First-principles data

Compound & Symmetry & Functional & Room-temperature resistivity [micro-ohm cm] \\
\hline
Sc2HfTaOs4 & P4/mmm & GGA-PBEsol & 4 \\